Simulation summary

We ran r2SCAN on CuAl (space group R-3m) and found that its conventional cell volume (hexagonal axes, Z = 3) is 79.93 Å³.